Simulation summary

With DFT-r2SCAN, we obtain for niobium diarsenide (NbAs2) [No. 12] a net magnetic moment of 0.00 μB/formula unit.

Calculations on WTe2 [Pmn21] with r2SCANh yield a net magnetic moment of 0.00 μB/formula unit.

With r2SCAN+U, we obtain for CuMgO6Se2 [No. 12] a net magnetic moment of 0.00 μB/formula unit.

With r2SCAN+rVV10, we obtain for Rb2Se4Te [No. 12] a net magnetic moment of 0.00 μB/formula unit.

Calculations on Ca4N4Ti [No. 2] with DFT-HSE06 yield a net magnetic moment of 0.00 μB/formula unit.

Calculations on AgAlCoNi [No. 25] with DFT-PBEsol (remark: another spin order may be lower) yield a net magnetic moment of 1.07 μB/formula unit.

Calculations on N16Y7Zr8 [No. 166] with DFT-r2SCAN yield a net magnetic moment of 0.00 μB/formula unit.

Calculations on FeI4K [No. 81] with DFT-HSE06 yield a net magnetic moment of 0.00 μB/formula unit.

With vdW-DF-C09, we obtain for Br4LiMnNa [No. 82] (remark: another spin order may be lower) a net magnetic moment of 5.00 μB/formula unit.

Calculations on La3GeTe2 [Fddd] with r2SCAN+rVV10 yield a net magnetic moment of 0.00 μB/formula unit.

With DFT-PBEsol, we obtain for Co2In4Sc3 [No. 174] (remark: the magnetic order is undecided) a net magnetic moment of 0.00 μB/formula unit.

With DFT-PBE, we obtain for HoI5Pb2S [No. 164] (remark: 4f moments left out) a net magnetic moment of 0.00 μB/formula unit.

With DFT-r2SCAN, we obtain for CrO10RbTi4 [No. 8] a net magnetic moment of 3.00 μB/formula unit.

With r2SCAN+rVV10, we obtain for CsKSi2 [I41/acd] a net magnetic moment of 0.00 μB/formula unit.

Calculations on MgO5V2 [No. 63] with DFT-HSE06 (remark: other calculations of this phase find no net moment) yield a net magnetic moment of 2.0 μB/formula unit.

Calculations on F5FeTl2 [No. 123] with r2SCAN+U yield a net magnetic moment of 0.00 μB/formula unit.